{"formula": "amorphous Sn54Ga21Al13In12 oxide", "xc": "r2SCAN", "remark": "a learned potential made the glass", "static dielectric constant": 15.236}
{"formula": "amorphous silicon magnesium aluminum oxide (Mg/(Si+Mg+Al) = 0.2, Al/(Si+Mg+Al) = 0.13)", "xc": "r2SCAN", "remark": "a learned potential made the glass", "static dielectric constant": 5.01}